| Crystal | Symmetry | Case | Functional | Remark | Formation energy [eV atom⁻¹] | experimental value |
|---|---|---|---|---|---|---|
| V4FeGe3 | I4/mcm | - | DFT (PBEsol) | - | -0.38 | - |
| Cs2MnI2Cl4 | I4/mmm | - | HSE06 hybrid DFT | - | -1.40 | - |
| Zr3Co | P-3m1 | - | r2SCAN meta-GGA | - | 0.15 | - |
| BaCdCl4 | P4/nbm | - | r2SCAN+rVV10 | - | -2.20 | - |
| MnP-type iridium monosilicide | Pnma | - | DFT (PBEsol) | - | -0.73 | formation enthalpy -134 kJ/mol (298 K) |
| Na2Cu3Ge4O12 | P-1 | - | r2SCAN meta-GGA | - | -1.54 | - |
| L12-ordered CoNi3 | - | - | r2SCAN meta-GGA | - | 0.02 | - |
| TaNbMo6 | P4/mmm | 2 + 2 superlattice | DFT (PBEsol) | - | -0.10 | - |
| SrIr4Sn6 | I-42m | - | r2SCAN meta-GGA | - | -0.45 | - |
| CrPt3As2 | Ibam | - | r2SCAN meta-GGA | not the ground state | -0.09 | - |
| WNi4Ru | F-43m | - | r2SCAN meta-GGA | - | -0.01 | - |
| TaW2VP4 | P-6m2 | - | WC | doubtful: it includes the strain energy of another functional's geometry | -0.72 | - |
| Pd3Bi2S2 | C2/m | - | r2SCAN meta-GGA | - | -0.38 | - |
| Tl2AuTaS4 | Fddd | - | r2SCAN+rVV10 | - | -0.66 | - |
| Li2UI6 | P-31m | - | r2SCAN+rVV10 | - | -1.22 | - |
| NaAgPtBr6 | P312 | - | SevenNet-0 (machine-learned potential) | - | -0.69 | - |
| Ba2AgGa4Ge3 | P-4m2 | - | r2SCAN meta-GGA | - | -0.39 | - |
| TaNbGaC | P63mc | - | r2SCAN meta-GGA | - | -0.59 | - |
| Pd2Cu3 | C2/m | - | r2SCAN+rVV10 | - | -0.11 | - |
| C16H2O6N16Se18S2 | P-1 | - | r2SCAN+D4 | - | 0.19 | - |
| Sr4PdIr2O9 | P1 | - | r2SCAN meta-GGA | - | -2.01 | - |
| InZrN2 | Fd-3m | - | MACE-MPA-0 (machine-learned potential) | - | -0.51 | - |
| ScMo2Al4 | I4/mmm | - | r2SCAN meta-GGA | - | -0.40 | - |
| CuPH2Se4 | P1 | - | r2SCAN meta-GGA | - | -0.07 | - |
| Fe2TeSe | P4mm | - | r2SCAN+rVV10 | - | -0.24 | - |
| TaWNb | Amm2 | - | r2SCAN+SOC | - | -0.04 | - |
| BaSb2Nb2O9 | I4/mmm | - | r2SCAN+D3(BJ) | - | -2.46 | - |
| LiIO3 | P63 | - | r2SCAN+U | - | -1.09 | formation enthalpy -120.31 kcal/mol, or -1.0434 eV/atom (298 K) |
| Au4SiSb | P-1 | - | r2SCAN meta-GGA | - | -0.01 | - |
| Ti5PdPt2 | P-4m2 | - | r2SCAN meta-GGA | - | -0.76 | - |
| BaLiNiF6 | C2 | - | DFT (PBEsol) | - | -2.69 | - |
| NaMnSn2Cl8 | P2/m | - | r2SCAN+U+rVV10 | - | -1.33 | - |